First-principles data

Crystal, Symmetry, Theory, Result
cobalt triantimonide skutterudite, -, r2SCAN+rVV10, volume of the unit cell (Z = 8) 733.8 Å³
La2Zn2Sn, Immm, BEEF-vdW, volume of the unit cell (Z = 2) 263.8 Å³